dolomite-type BaTi(BO3)2 [R-3], F on O's site, in the growth that favours it most; r2SCAN with HSE06 band edges (remark: further charges may be stable; The perfect crystal gains by a distortion that a defect or a carrier set off in another calculation, so it is probably unstable at 0 K, and these numbers are for the undistorted form); E_f(q = +1, E_F = E_VBM): -2.34 eV; E_f(q = 0, E_F = E_VBM): 0.89 eV
As1 Sb1 Se3 [Pnma, orthorhombic], Se_As defect, at the chemical potential limit most favorable to the defect; r2SCAN+rVV10 with HSE06 band edges (remark: further charges may be stable); E_f(q = +1, E_F = E_VBM): 0.30 eV; E_f(q = 0, E_F = E_VBM): 0.93 eV; E_f(q = -1, E_F = E_VBM): 1.41 eV
Sr2AcPaO6 [P21/c]; r2SCAN shifted to the HSE06 gap + SOC; refractive index approximately perpendicular to (001) at a wavelength of 589 nm: 1.90; n (E ∥ b, λ = 589 nm): 1.91; RI at 589 nm (vibration direction 6° from a): 1.92
Ga2 S4 Zn1 [P4̄2m, tetragonal], Sᵢ defect; r2SCAN with HSE06 band edges; (2+/+) double donor level above the valence band: 0.72 eV; (2+/+) double donor level below the conduction band: 2.45 eV; (+/0) donor level above the valence band: 0.76 eV; (+/0) donor level below the conduction band: 2.42 eV
Cd1 O5 Si1 Ti1 [C2/c, monoclinic]; HSE06+D3; net spin moment: 0.00 μB/atom
N1 Rh2 Zr6 [P2₁/c, monoclinic]; r²SCAN; unscreened plasma frequency: 1.68 eV; Fermi velocity v_F (rms): 1.80 ×10⁵ m/s; electrical resistivity times electron MFP: 33.5 ×10⁻¹⁶ Ω m²; lowest free-carrier plasma energy: 1.43 eV; plasma frequency along the direction where it is highest: 1.88 eV; resistivity scaling figure of merit ρλ for the best axis: 27.2 ×10⁻¹⁶ Ω m²
I5 Rb3 Tl2 [C2/m, monoclinic], Pb_Tl defect; DD-RSH-CAM; (+/0) donor level above the valence band: 3.52 eV; (+/0) donor level below the conduction band: 1.29 eV; (0/-) acceptor level above the valence band: 3.58 eV; (0/-) acceptor level below the conduction band: 1.23 eV; (-/2-) double acceptor level above the valence band: 4.27 eV; (-/2-) double acceptor level below the conduction band: 0.54 eV
Na2O2 [Immm]; HSE06; calculated E_g^dir: 4.20 eV